Computed values

Calculations on Mg2SbS (space group R-3m, #166) with r²SCAN yield an imaginary dielectric function ε2 (interband only) at 3 eV of 2.1 and an imaginary dielectric function ε2 (interband only) at 5 eV of 12. With r²SCAN, we obtain for Rh2CoSn (space group I4/mmm, #139) an imaginary dielectric function ε2 (interband only) at 0.5 eV of 17, an imaginary dielectric function ε2 (interband only) at 0.75 eV of 17, an imaginary dielectric function ε2 (interband only) at 1 eV of 19, an imaginary dielectric function ε2 (interband only) at 1.25 eV of 22, an imaginary dielectric function ε2 (interband only) at 1.5 eV of 24 and an imaginary dielectric function ε2 (interband only) at 2 eV of 18. With r²SCAN, we obtain for MoMnFe2 (space group F-43m, #216) an imaginary dielectric function ε2 (interband only) at 0.5 eV of 61, an imaginary dielectric function ε2 (interband only) at 0.75 eV of 55, an imaginary dielectric function ε2 (interband only) at 1 eV of 39, an imaginary dielectric function ε2 (interband only) at 1.25 eV of 35, an imaginary dielectric function ε2 (interband only) at 1.5 eV of 38 and an imaginary dielectric function ε2 (interband only) at 2 eV of 32. Calculations on NiRhTe4 (space group C2/m, #12) with r2SCAN+rVV10 yield an imaginary dielectric function ε2 (interband only) at 0.5 eV of 54, an imaginary dielectric function ε2 (interband only) at 0.75 eV of 38, an imaginary dielectric function ε2 (interband only) at 1 eV of 33, an imaginary dielectric function ε2 (interband only) at 1.25 eV of 28, an imaginary dielectric function ε2 (interband only) at 1.5 eV of 28 and an imaginary dielectric function ε2 (interband only) at 2 eV of 21. Calculations on SrMgAu4Sn2 (space group R-3m, #166) with r²SCAN yield an imaginary dielectric function ε2 (interband only) at 0.5 eV of 58, an imaginary dielectric function ε2 (interband only) at 0.75 eV of 91, an imaginary dielectric function ε2 (interband only) at 1 eV of 61, an imaginary dielectric function ε2 (interband only) at 1.25 eV of 31, an imaginary dielectric function ε2 (interband only) at 1.5 eV of 23 and an imaginary dielectric function ε2 (interband only) at 2 eV of 17. Calculations on Ca3AuGe3 (space group C2/m, #12) with r²SCAN yield an imaginary dielectric function ε2 (interband only) at 3 eV of 15 and an imaginary dielectric function ε2 (interband only) at 5 eV of 6.4. With r²SCAN, we obtain for Au4Zn5 (space group I4/mmm, #139) an imaginary dielectric function ε2 (interband only) at 3 eV of 6.9 and an imaginary dielectric function ε2 (interband only) at 5 eV of 4.2. With r²SCAN, we obtain for SrAu9In2 (space group R-3m, #166) an imaginary dielectric function ε2 (interband only) at 3 eV of 9.0 and an imaginary dielectric function ε2 (interband only) at 5 eV of 4.5. Calculations on RuPd8 (space group I4/mmm, #139) with r²SCAN yield an imaginary dielectric function ε2 (interband only) at 3 eV of 11 and an imaginary dielectric function ε2 (interband only) at 5 eV of 4.9. With r²SCAN, we obtain for TaP3 (space group Imm2, #44) an imaginary dielectric function ε2 (interband only) at 0.5 eV of 24, an imaginary dielectric function ε2 (interband only) at 0.75 eV of 14, an imaginary dielectric function ε2 (interband only) at 1 eV of 14, an imaginary dielectric function ε2 (interband only) at 1.25 eV of 13, an imaginary dielectric function ε2 (interband only) at 1.5 eV of 14 and an imaginary dielectric function ε2 (interband only) at 2 eV of 11. Calculations on ScMgRh (space group Pnma, #62) with r²SCAN yield an imaginary dielectric function ε2 (interband only) at 3 eV of 13 and an imaginary dielectric function ε2 (interband only) at 5 eV of 6.4. With r²SCAN, we obtain for Pt3AuB (space group C2/m) an imaginary dielectric function ε2 (interband only) at 3 eV of 11 and an imaginary dielectric function ε2 (interband only) at 5 eV of 7.6.